Computed values

We ran r²SCAN+U on Cu2NaO2 (Pnma, No. 62) and found that its theoretical density is 5.12 g cm⁻³ and its decomposition energy ΔE_d (compound minus competing phases) is -38 meV per atom.

We ran r²SCAN+U on Ba4MnO12Ta3 (Im-3m, No. 229) and found that its DOS(E_F) is 0.17 per eV per atom.

We ran r²SCAN+SOC on Ag2Te3Zr (C2/m, No. 12) and found that its SOC-induced valence-band spin splitting is 0.00 meV, its valence-band spin-splitting constant is 0.00 eV Å, its conduction-band spin splitting Δ_c is 0.00 meV and its spin-splitting parameter α of the conduction band is 0.00 eV Å.

When C7H8BrNO2 (P21/c, No. 14) is calculated with r²SCAN+rVV10, the hole effective mass along [010] is 1.9 m0 and the effective hole mass m_h along the reciprocal axis a* is 33 m0.

We ran r²SCAN+rVV10, quasi-harmonic to first order on Li2BeF4 (FLiBe) (Fd-3m, No. 227) and found that its r2SCAN-calculated average linear thermal expansivity at room temperature is 22.1 10⁻⁶/K, its thermodynamic Gruneisen parameter γ_th at room temperature from the r2SCAN meta-GGA is 1.48 and its (∂P/∂T)_V at room temperature (r2SCAN) is 5.51 MPa/K.

We ran r²SCAN with HSE06 band edges on interstitial silicon in O6Si2Zr (C2/c, No. 15) and found that its zero-phonon energy for hole capture at a centre of charge +1 is 4.32 eV, its relaxation energy for hole capture in charge state +1 is 1.68 eV, its mean phonon energy E_ph for capture of a hole by the +1 charge state is 52 meV, its lower-bound Huang-Rhys factor for capture of a hole by the defect with charge +1 is 32.5, its classical hole capture barrier (q = +1) is 1.04 eV and its emission maximum assuming radiative hole capture by a center of charge +1 is 2.64 eV.

When the (11-20) C40 vanadium disilicide surface (P6222, No. 180) (5.3 Å film) is calculated with PET-MAD-S 1.6 (machine-learned potential), the surface energy per unit area is 2.4 J/m².

We ran r²SCAN on Bi2IO4Pr (P4/mmm, No. 123) and found that its K/G is 1.84, its longitudinal wave velocity is 3.82 km/s, its shear wave velocity is 2.15 km/s, its Debye sound velocity v_D is 2.39 km/s, its θ_Debye is 264 K and its minimum lattice thermal conductivity κ_min is 0.62 W/m-K.

We ran r²SCAN on Br6KSr2Tl (R3, No. 146) and found that its min. optical phonon freq. at Γ (imag. as negative) is 36.60 cm-1.

When the (100) cementite-type triiron boride surface (Fe termination above B) is calculated with r²SCAN, the average surface stress (f_xx + f_yy)/2 (positive in tension) is 2.0 N/m.

When Ba3YScS6 (R-3c) is calculated with r²SCAN+rVV10, the energy above the convex hull is 0.0 meV per atom, the cohesive energy (E_coh) is 5.54 eV atom⁻¹ and the theoretical density is 4.23 g cm⁻³.

We ran PET-OMat-S (machine-learned potential) on Nb3Pd (Pm-3n, No. 223) (remark: without LO-TO splitting) and found that its highest Γ-point phonon frequency is 261 cm-1.

When a substitutional fluorine impurity at the selenium site in cubic ruthenium diselenide (in the growth that favours it most) is calculated with r²SCAN with HSE06 band edges, the formation energy E_f of the defect with charge +1 for a Fermi level at the top of the valence band is 0.41 eV, the formation energy E_f of the defect with charge 0 for a Fermi level at the top of the valence band is 1.44 eV and the formation energy E_f of the defect with charge -1 for a Fermi level at the top of the valence band is 2.89 eV.

When a-Zr50Pt35P15 is calculated with r²SCAN (remark: a learned potential made the glass; this method failed its lab check), the total thermal conductivity κ_tot at room temperature is 3.72 W/m-K, the κ_e at room temperature is 3.34 W/m-K and the phonon thermal conductivity at room temperature is 0.39 W/m-K.

When AgSO4 (Pnma) is calculated with r²SCAN shifted to the HSE06 gap, the calculated energy difference ΔE (absorption onset minus band gap) is 0.04 eV, the direct absorption onset at α = 10 μm⁻¹ is 1.96 eV, the direct contribution to the absorption coefficient at 589 nm is 51 per μm and the ideal solar cell efficiency for a 0.5 μm thick absorber with direct absorption only is 26.0 %.

When AuPtY2 (Amm2, No. 38) (on the lattice of Y2PtCu) is calculated with LDA (VWN), the N(E) within ~0.2 eV of E_F is 0.601 states/eV per atom and the mean Fermi velocity ⟨v_F⟩ is 4.557 10⁵ m/s.